Simulation summary

Formula & Symmetry & Case & Theory & Remark & Result \\
\hline
CaY$_2$SnO$_6$ & R3 & +3% biaxial strain in the (10-10) plane & HSE & - & V/N 14.3 Å³ per atom \\
Sn & P6/mmm & - & r2SCAN+rVV10 & - & magnetic moment per atom 0.00 μB per atom \\
HfTi$_2$As$_2$ & P4/mbm & - & r²SCAN & - & enthalpy of formation -0.94 eV atom⁻¹ \\
Bi2Fe2O5 & Cmce & - & r2SCAN+U+rVV10 & - & crystallographic density D$_x$ 7.88 g/cm3; energy above the convex hull of competing phases 76 meV per atom \\
Cs$_3$Li$_2$SnI$_9$ & P$\bar{3}$m1 & - & r2SCAN+rVV10 & - & shortest Li–I bond length 2.65 angstrom; shortest Sn–I bond length 2.88 angstrom; shortest Cs–I bond length 4.04 angstrom \\
double perovskite Nd$_2$MgIrO$_6$ & - & - & r²SCAN & - & square root of the per-axis mean-square displacement (MSD) of Nd at 298 K 0.071 angstrom; square root of the per-axis mean-square displacement (MSD) of Mg at 298 K 0.069 angstrom; square root of the per-axis mean-square displacement (MSD) of Ir at 298 K 0.053 angstrom; square root of the per-axis mean-square displacement (MSD) of O at 298 K 0.080 angstrom \\
Hg-1223 (Ba$_2$Ca$_2$Cu$_3$HgO$_8$) & - & - & r2SCAN+U & - & EFG V$_{zz}$ (Ba) 4.72 ×10²¹ V/m²; (V$_{xx}$ − V$_{yy}$)/V$_{zz}$ at the Ba site 0.00; absolute value of the nuclear quadrupole coupling constant of barium 26.9 MHz; highest NQR transition frequency for Ba 13.5 MHz; EFG V$_{zz}$ (Ca) -1.06 ×10²¹ V/m²; (V$_{xx}$ − V$_{yy}$)/V$_{zz}$ at the Ca site 0.00 \\
BaMg2P2 & P-3m1 & interstitial Ba & r2SCAN+rVV10 with HSE06 band edges & further charges may be stable & trap level E$_t$ − E$_v$ (+1/+2) 1.68 eV; trap depth E$_c$ − E$_t$ (+1/+2) 0.11 eV; trap level E$_t$ − E$_v$ (0/+1) 1.76 eV; trap depth E$_c$ − E$_t$ (0/+1) 0.03 eV \\
Ba$_2$NdSbO$_6$ & Fm$\bar{3}$m & - & HSE & - & ε$_{inf}$ 3.83; RI 1.96; birefringence δ 0.000; R (below E$_g$) 0.105; electronic contribution to the polarizability 18.4 Å³ per formula unit \\
SrCuP$_2$O$_7$ & P2$_1$/c & Cu–Sr antisite pair, charge: 0 & r²SCAN & - & swap energy ΔE$_{swap}$ for two nearby atoms 2.79 eV \\
LiFeF$_6$ & P4$_2$nm & - & HSE & - & max abs(m) in Fe atomic spheres 2.54 μB \\
Ba$_2$Mg$_4$CoPt & C2/m & 2 + 2 superlattice & GGA-PBEsol & - & crystallographic density D$_x$ 5.164 g/cm3; mean nearest-neighbour (NN) spacing 2.829 angstrom; a 11.33 angstrom; b 4.380 angstrom; length of lattice vector c 16.22 angstrom; conventional unit-cell parameter β 90.03 degrees \\